Computed values

1. B2 C1 La1 Pd2 [I4/mmm]: WC unit cell volume 158.3 Å³, number of formula units Z 2